Computed values

Task: estimate the Boltzmann equation in r2SCAN+rVV10 result for Ag2MgSiTe4 (No. 82) (temperature: 300).
Answer: κ$_l$,avg (300 K, phonon BTE, r2SCAN) 0.84 W/(m·K), r2SCAN BTE phonon thermal conductivity κ$_{ph}$ in the direction of poorest heat conduction at 300 K 0.81 W/(m·K), anisotropy factor κ$_{lat}$(max)/κ$_{lat}$(min) at T = 300 K from the BTE with the r2SCAN meta-GGA 1.05, ⟨Γ/ω⟩ (phonon BTE, r2SCAN, 300 K) 4.11 % and off-diagonal fraction κ$_{OD}$/κ$_L$ at 300 K (BTE, r2SCAN) 10.93 %

Q: What does Boltzmann equation in r2SCAN give for BaZrSi$_3$O$_9$ (P$\bar{6}$c2) (temperature: 300)?
A: The κ$_l$,avg (300 K, phonon BTE, r2SCAN) is 2.59 W/(m·K), the r2SCAN BTE phonon thermal conductivity κ$_{ph}$ in the direction of poorest heat conduction at 300 K is 2.19 W/(m·K), the anisotropy factor κ$_{lat}$(max)/κ$_{lat}$(min) at T = 300 K from the BTE with the r2SCAN meta-GGA is 1.56, the ⟨Γ/ω⟩ (phonon BTE, r2SCAN, 300 K) is 1.94 % and the off-diagonal fraction κ$_{OD}$/κ$_L$ at 300 K (BTE, r2SCAN) is 15.14 %.